cubic Laves phase NbCo2 (at a temperature of 600 K) was studied in r²SCAN, where its frequency below which phonons contribute 50% of κL equals 119 cm⁻¹ and its frequency below which phonons contribute 90% of κL equals 220 cm⁻¹.
Within r²SCAN, GeIrSe [#4] (at a temperature of 300 K) is found to have a frequency below which phonons contribute 50% of κL of 64 cm⁻¹ and a frequency below which phonons contribute 90% of κL of 119 cm⁻¹.
CaGe(BO3)2 [#148] (at a temperature of 600 K) was studied in r²SCAN, where its frequency below which phonons contribute 50% of κL equals 99 cm⁻¹ and its frequency below which phonons contribute 90% of κL equals 250 cm⁻¹.
Within r²SCAN, wurtzite beryllium sulfide [#186] (at a temperature of 300 K) is found to have a frequency below which phonons contribute 50% of κL of 147 cm⁻¹ and a frequency below which phonons contribute 90% of κL of 261 cm⁻¹.
AgAlSnTe4 [#82] (at a temperature of 600 K) was studied in r²SCAN+rVV10, where its frequency below which phonons contribute 50% of κL equals 25 cm⁻¹ and its frequency below which phonons contribute 90% of κL equals 46 cm⁻¹.
Within r²SCAN, CuAl5Se8 [#111] (at a temperature of 300 K) is found to have a frequency below which phonons contribute 50% of κL of 36 cm⁻¹ and a frequency below which phonons contribute 90% of κL of 99 cm⁻¹.
CaNi2F6 [#162] (at a temperature of 300 K) was studied in r²SCAN+U, where its frequency below which phonons contribute 50% of κL equals 74 cm⁻¹ and its frequency below which phonons contribute 90% of κL equals 205 cm⁻¹.
Within r²SCAN+rVV10, CuMoTeO6 [P21212] (at 300 K) is found to have a frequency below which phonons contribute 50% of κL of 50 cm⁻¹ and a frequency below which phonons contribute 90% of κL of 210 cm⁻¹.